Calculated properties

rhombohedral Ga₂Al₃P₂As₃ (R3m, #160) by rSCAN => unit cell volume (hexagonal axes, 30 atoms) 654.8 Å³
monoclinic Cd₃HgSTe₃ (Pm, #6) by r²SCANh => unit cell volume 259.6 Å³, number of formula units Z 1
triclinic C₃H₄N₄ (P-1, #2) by r²SCAN+rVV10 => unit cell volume (22 atoms) 198.9 Å³, volume per atom 9.040 Å³
tetragonal BeGa₂SiN₄ (I-42m, #121) by r2SCAN => unit cell volume 157.6 Å³, number of formula units Z 2, volume per atom 9.848 Å³
trigonal cesium platinum carbide (Cs₂PtC₂) (P-3m1, #164) by PBE => unit cell volume 150.8 Å³, number of formula units Z 1, volume per atom 30.15 Å³
CrRh3 (Pm-3m) by PBEsol => unit cell volume 52.26 Å³, number of formula units Z 1, volume per atom 13.07 Å³
tetragonal Nb₂Fe intermetallic (I4/mcm, #140) by PET-OMat-S (machine-learned potential) => unit cell volume 191.1 Å³, number of atoms in the cell 12, volume per atom 15.93 Å³
tetragonal yttrium scandium nitride (YSc₄N₅) (I4/mmm, #139) by PET-OMat-S (machine-learned potential) => unit cell volume (20 atoms) 244.7 Å³, volume per atom 12.24 Å³